First-principles data

## BiScSe₃ (space group P2₁/m)
r2SCAN + SOC results
remark: The undoped crystal's own electrons and holes change the coefficient by 10 μV/K or more up to 10¹⁸ per cm³ at 600 K and up to 10¹⁹ at 900 K, and the second set's often at heavier doping and lower temperature too. Those values hang on the gap, and on giving electrons and holes the same relaxation time. r2SCAN usually makes a gap too narrow. HSE06 gives these bands a gap of 0.84 eV
Seebeck coefficient S (undoped, DOS scattering, 300 K): -314 uV/K
Seebeck coefficient S (undoped, DOS scattering, 600 K): -74 uV/K
Seebeck coefficient S (undoped, DOS scattering, 900 K): -25 uV/K

## Ag₂MgSnS₄ (space group P4̄2m)
r2SCAN + SOC results
remark: The undoped crystal's own electrons and holes change the coefficient by 10 μV/K or more up to 10¹⁹ per cm³ at 900 K, and the second set's often at heavier doping and lower temperature too. Those values hang on the gap, and on giving electrons and holes the same relaxation time. r2SCAN usually makes a gap too narrow. HSE06 gives these bands a gap of 1.58 eV
Seebeck coefficient S (undoped, DOS scattering, 600 K): -754 uV/K
Seebeck coefficient S (undoped, DOS scattering, 900 K): -495 uV/K

## Ag5ScF8 (space group C2)
r2SCAN + SOC results
remark: The undoped crystal's own electrons and holes change the coefficient by 10 μV/K or more up to 10¹⁹ per cm³ at 900 K, and the second set's often at heavier doping and lower temperature too. Those values, of which some even have their sign reversed, hang on the gap, and on giving electrons and holes the same relaxation time. r2SCAN usually makes a gap too narrow. HSE06 gives these bands a gap of 2.71 eV; The holes are so heavy that they may hop rather than move in bands, which the calculation assumes
Seebeck coefficient S (undoped, DOS scattering, 900 K): -676 uV/K

## CaRhIn₄ (space group Pmma)
HSE06 + SOC results
Seebeck coefficient S (undoped, DOS scattering, 300 K): -11 uV/K
Seebeck coefficient S (undoped, DOS scattering, 600 K): -20 uV/K
Seebeck coefficient S (undoped, DOS scattering, 900 K): -25 uV/K

## YVO₂(SeO₃)₂ (space group Aem2)
r2SCAN + SOC results
Seebeck coefficient S (undoped, DOS scattering, 900 K): 460 uV/K

## YScO₂Te (space group P2₁/m)
HSE06 + SOC results
Seebeck coefficient S (undoped, DOS scattering, 900 K): 255 uV/K

## Al2CTe (space group I-42d)
r2SCAN + SOC results
remark: The undoped crystal's own electrons and holes change the coefficient by 10 μV/K or more up to 10¹⁸ per cm³ at 900 K, and the second set's often at heavier doping and lower temperature too. Those values hang on the gap, and on giving electrons and holes the same relaxation time. r2SCAN usually makes a gap too narrow. HSE06 gives these bands a gap of 1.26 eV
Seebeck coefficient S (undoped, DOS scattering, 600 K): -821 uV/K
Seebeck coefficient S (undoped, DOS scattering, 900 K): -558 uV/K

## AgP₃Se₆ (space group C2)
HSE06 + SOC results
Seebeck coefficient S (undoped, DOS scattering, 900 K): 233 uV/K

## CuScS₂ (space group P3m1)
r2SCAN + SOC results
remark: The undoped crystal's own electrons and holes change the coefficient by 10 μV/K or more up to 10¹⁸ per cm³ at 900 K, and the second set's often at heavier doping and lower temperature too. Those values hang on the gap, and on giving electrons and holes the same relaxation time. r2SCAN usually makes a gap too narrow. HSE06 gives these bands a gap of 1.89 eV
Seebeck coefficient S (undoped, DOS scattering, 600 K): 207 uV/K
Seebeck coefficient S (undoped, DOS scattering, 900 K): 159 uV/K

## Ga₂SiTe (space group I4̄2d)
r2SCAN + SOC results
remark: The undoped crystal's own electrons and holes change the coefficient by 10 μV/K or more up to 10¹⁸ per cm³ at 900 K, and the second set's often at heavier doping and lower temperature too. Those values hang on the gap, and on giving electrons and holes the same relaxation time. r2SCAN usually makes a gap too narrow. HSE06 gives these bands a gap of 1.28 eV
Seebeck coefficient S (undoped, DOS scattering, 600 K): 510 uV/K
Seebeck coefficient S (undoped, DOS scattering, 900 K): 300 uV/K

## Sr₃Al₂P₄ (space group C2/c)
r2SCAN + SOC results
Seebeck coefficient S (undoped, DOS scattering, 900 K): 378 uV/K

## Ag2Zn2TeO6 (space group C2/m)
r2SCAN + SOC results
remark: The undoped crystal's own electrons and holes change the coefficient by 10 μV/K or more up to 10¹⁸ per cm³ at 900 K, and the second set's often at heavier doping and lower temperature too. Those values hang on the gap, and on giving electrons and holes the same relaxation time. r2SCAN usually makes a gap too narrow. HSE06 gives these bands a gap of 2.12 eV
Seebeck coefficient S (undoped, DOS scattering, 600 K): -929 uV/K
Seebeck coefficient S (undoped, DOS scattering, 900 K): -633 uV/K

## SrCuP (space group P6₃/mmc)
HSE06 + SOC results
Seebeck coefficient S (undoped, DOS scattering, 300 K): 556 uV/K
Seebeck coefficient S (undoped, DOS scattering, 600 K): 312 uV/K
Seebeck coefficient S (undoped, DOS scattering, 900 K): 228 uV/K

## YAgCr2O8 (space group I-4)
r2SCAN + SOC results
remark: The undoped crystal's own electrons and holes change the coefficient by 10 μV/K or more up to 10¹⁸ per cm³ at 900 K, and the second set's often at heavier doping and lower temperature too. Those values hang on the gap, and on giving electrons and holes the same relaxation time. r2SCAN usually makes a gap too narrow. HSE06 gives these bands a gap of 2.37 eV; The holes are so heavy that they may hop rather than move in bands, which the calculation assumes
Seebeck coefficient S (undoped, DOS scattering, 900 K): -763 uV/K

## LaBiO₄ (space group I4₁/a)
r2SCAN + SOC results
Seebeck coefficient S (undoped, DOS scattering, 900 K): -870 uV/K

## Ge3Te2Se (space group P-3m1)
r2SCAN + SOC results
remark: The undoped crystal's own electrons and holes change the coefficient by 10 μV/K or more up to 10¹⁸ per cm³ at 300 K, up to 10¹⁹ at 600 K and up to 10²⁰ at 900 K, and the second set's often at heavier doping and lower temperature too. Those values hang on the gap, and on giving electrons and holes the same relaxation time. r2SCAN usually makes a gap too narrow. HSE06 gives these bands a gap of 0.29 eV
Seebeck coefficient S (undoped, DOS scattering, 900 K): 67 uV/K